Simulation summary

Compound; Symmetry; System; Theory; Result
BaCoZnAs2; I-4m2; double counting: fixed, bands: r2scan, kelvin: 600; r2SCAN+DMFT at 600 K with a fixed double counting; magnetic ions' share of the states at the poorer edge of the gap by DMFT, taken as 0 if there is no gap or a wide band sets it 0.00 %
TiFeP; Pnma; double counting: fixed, bands: r2scan, kelvin: 600; r2SCAN+DMFT at 600 K with a fixed double counting; magnetic ions' share of the states at the poorer edge of the gap by DMFT, taken as 0 if there is no gap or a wide band sets it 0.00 %
CrRuSi2; P21; double counting: fixed, bands: pbesol, kelvin: 600; PBEsol+DMFT at 600 K with a fixed double counting; magnetic ions' share of the states at the poorer edge of the gap by DMFT, taken as 0 if there is no gap or a wide band sets it 0.00 %
La4NiTi2N7; Immm; -; r2SCAN+DMFT at 600 K with a fixed double counting; magnetic ions' share of the states at the poorer edge of the gap by DMFT, taken as 0 if there is no gap or a wide band sets it 0.00 %
Ti4ZnGa5; P4/m; -; r2SCAN+DMFT at 600 K with a fixed double counting; magnetic ions' share of the states at the poorer edge of the gap by DMFT, taken as 0 if there is no gap or a wide band sets it 0.00 %
ThFe2SnC; Cmcm; double counting: fixed, bands: r2scan, kelvin: 600; r2SCAN+DMFT at 600 K with a fixed double counting; magnetic ions' share of the states at the poorer edge of the gap by DMFT, taken as 0 if there is no gap or a wide band sets it 0.00 %
FeSiB; Cmcm; double counting: fixed, bands: r2scan, kelvin: 600; r2SCAN+DMFT at 600 K with a fixed double counting; magnetic ions' share of the states at the poorer edge of the gap by DMFT, taken as 0 if there is no gap or a wide band sets it 0.00 %
Mn2Ga3; P4/m; -; r2SCAN+DMFT at 600 K with a fixed double counting; "magnetic ions' share of the states at the poorer edge of the gap by DMFT, taken as 0 if there is no gap or a wide band sets it 0.00 %; mean lasting moment of the Mn atoms by DMFT 2.80 μB"
NaCaCo2N2; P42/nnm; double counting: fixed, bands: r2scan, kelvin: 600; r2SCAN+DMFT at 600 K with a fixed double counting; magnetic ions' share of the states at the poorer edge of the gap by DMFT, taken as 0 if there is no gap or a wide band sets it 0.00 %
Ca3Pd4P4; Pmmm; -; PBEsol+DMFT at 600 K with a fixed double counting; magnetic ions' share of the states at the poorer edge of the gap by DMFT, taken as 0 if there is no gap or a wide band sets it 0.00 %
TiFeRh3ZnGa2; Pmm2; double counting: fixed, kelvin: 600; PBEsol+DMFT at 600 K with a fixed double counting; magnetic ions' share of the states at the poorer edge of the gap by DMFT, taken as 0 if there is no gap or a wide band sets it 0.00 %
ThCrB4; Pbam; -; r2SCAN+DMFT at 600 K with a fixed double counting; "magnetic ions' share of the states at the poorer edge of the gap by DMFT, taken as 0 if there is no gap or a wide band sets it 0.00 %; mean lasting moment of the Cr atoms by DMFT 0.55 μB"
Ba10Cu5O17; Immm; double counting: following, bands: r2scan, kelvin: 600; r2SCAN+DMFT at 600 K; magnetic ions' share of the states at the poorer edge of the gap by DMFT, taken as 0 if there is no gap or a wide band sets it 0.00 %
L12 Co3Pt; -; u: 4.0, double counting: fixed, bands: r2scan, kelvin: 600; r2SCAN+DMFT at 600 K with U = 4 eV and a fixed double counting; magnetic ions' share of the states at the poorer edge of the gap by DMFT, taken as 0 if there is no gap or a wide band sets it 0.00 %
Mn5B6; Cmmm; -; PBEsol+DMFT at 600 K with a fixed double counting; "magnetic ions' share of the states at the poorer edge of the gap by DMFT, taken as 0 if there is no gap or a wide band sets it 0.00 %; mean lasting moment of the Mn atoms by DMFT 1.39 μB"
MnO3; P2/c; double counting: fixed, bands: pbesol, kelvin: 600; PBEsol+DMFT at 600 K with a fixed double counting; "magnetic ions' share of the states at the poorer edge of the gap by DMFT, taken as 0 if there is no gap or a wide band sets it 0.00 %; mean lasting moment of the Mn atoms by DMFT 0.38 μB"
Nb5Ga3; I4/mcm; double counting: fixed, bands: pbesol, kelvin: 600; PBEsol+DMFT at 600 K with a fixed double counting; magnetic ions' share of the states at the poorer edge of the gap by DMFT, taken as 0 if there is no gap or a wide band sets it 0.00 %
Hf4CoPd11; C2/m; double counting: fixed, bands: pbesol, kelvin: 600; PBEsol+DMFT at 600 K with a fixed double counting; magnetic ions' share of the states at the poorer edge of the gap by DMFT, taken as 0 if there is no gap or a wide band sets it 0.00 %
TiVMn3Sn; P3m1; double counting: fixed, bands: pbesol, kelvin: 600; PBEsol+DMFT at 600 K with a fixed double counting; magnetic ions' share of the states at the poorer edge of the gap by DMFT, taken as 0 if there is no gap or a wide band sets it 0.00 %
Fe5Co2Al7; P4/mmm; -; r2SCAN+DMFT at 600 K with a fixed double counting; magnetic ions' share of the states at the poorer edge of the gap by DMFT, taken as 0 if there is no gap or a wide band sets it 0.00 %
Nb6Sn5; Immm; -; PBEsol+DMFT at 600 K with a fixed double counting; magnetic ions' share of the states at the poorer edge of the gap by DMFT, taken as 0 if there is no gap or a wide band sets it 0.00 %
Ti3SiC2; P63/mmc; double counting: fixed, bands: r2scan, kelvin: 600; r2SCAN+DMFT at 600 K with a fixed double counting; magnetic ions' share of the states at the poorer edge of the gap by DMFT, taken as 0 if there is no gap or a wide band sets it 0.00 %
NaBeNi4Al6O18; P21/m; double counting: following, kelvin: 600; r2SCAN+DMFT at 600 K; magnetic ions' share of the states at the poorer edge of the gap by DMFT, taken as 0 if there is no gap or a wide band sets it 0.00 %
MoMn3Al2C2; P3m1; double counting: fixed, bands: r2scan, kelvin: 600; r2SCAN+DMFT at 600 K with a fixed double counting; magnetic ions' share of the states at the poorer edge of the gap by DMFT, taken as 0 if there is no gap or a wide band sets it 0.00 %
Li6Ni2CuN3; P-31m; -; r2SCAN+DMFT at 600 K with a fixed double counting; magnetic ions' share of the states at the poorer edge of the gap by DMFT, taken as 0 if there is no gap or a wide band sets it 0.00 %